Computed values

Zn$_{4}$B$_{6}$O$_{12}$S (space group I$\bar{4}$3m) / r²SCAN / high-frequency dielectric constant: 3.26 / ε$_{0}$ − ε$_{∞}$: 4.14 / refr. index: 1.81 / birefringence magnitude: 0.000 / below-gap reflectance: 0.082 / α$_{el}$: 22.7 Å³ per formula unit
Ge(TeO$_{3}$)$_{2}$ (space group P2$_{1}$/c) / HSE / high-frequency dielectric constant: 3.51 / refr. index: 1.87 / birefringence magnitude: 0.095 / below-gap reflectance: 0.092 / α$_{el}$: 15.0 Å³ per formula unit
sodium iridium oxide (Na$_{3}$Ir$_{2}$O$_{6}$) (space group R$\bar{3}$) / r²SCAN shifted to the HSE06 gap / high-frequency dielectric constant: 12.8 / static electronic birefringence: 3.206 / Δn(589 nm): 0.660 / E$_{onset}$ (direct absorption, α = 1/μm): 1.07 eV / computed offset of the absorption onset above the band gap: 0.14 eV
BaLa$_{2}$(Te$_{3}$O$_{8}$)(TeO$_{3}$)$_{2}$ (space group C2/c) / HSE / high-frequency dielectric constant: 3.84 / refr. index: 1.96 / birefringence magnitude: 0.113 / below-gap reflectance: 0.105 / α$_{el}$: 42.6 Å³ per formula unit
Gd$_{2}$CF$_{2}$ (space group P$\bar{3}$m1) / r²SCAN and HSE06 / high-frequency dielectric constant: 5.92 / ε$_{0}$ − ε$_{∞}$: 25.4 / refr. index: 2.43 / birefringence magnitude: 0.590 / below-gap reflectance: 0.174 / α$_{el}$: 11.5 Å³ per formula unit
SrFe$_{3}$(P$_{2}$O$_{7}$)$_{2}$ (space group P2$_{1}$/c) / HSE / high-frequency dielectric constant: 2.86 / refr. index: 1.69 / birefringence magnitude: 0.024 / below-gap reflectance: 0.066 / α$_{el}$: 23.8 Å³ per formula unit
CsBiNb2O7 (space group Pmc21) / r²SCAN / high-frequency dielectric constant: 4.50 / ε$_{0}$ − ε$_{∞}$: 20.2 / refr. index: 2.12 / birefringence magnitude: 0.186 / below-gap reflectance: 0.129 / α$_{el}$: 22.1 Å³ per formula unit
rhombohedral potassium metaniobate / r²SCAN / high-frequency dielectric constant: 4.87 / frequency of the lowest-lying optic mode at the zone centre: 185 cm-1 / ω$_{max}$(Γ) with LO–TO splitting: 819 cm-1 / average frequency of the IR-active modes: 247 cm-1; vs observed: KNbO3 (Amm2): electronic permittivity 4.69